- monoclinic Li4SeO5 (space group #15), niobium on the selenium site, 1 out of 4: SCAN cell spin magnetic moment 1 μ_B, maximum spin magnetic moment on a single atom 0.124 μ_B
- rhombohedral NaCa2AgBr6 (sodium calcium silver bromide) (space group #146), indium on the calcium site (site 1 of 2), 1 out of 6: r2SCAN cell spin magnetic moment 1 μ_B, maximum spin magnetic moment on a single atom 0.377 μ_B